First-principles data

Ba4SbS2 (space group Cmcm, orthorhombic); r2SCAN+rVV10; log-log slope of magnetic moment versus volume: 0.15; inverse volume compressibility: 33.0 GPa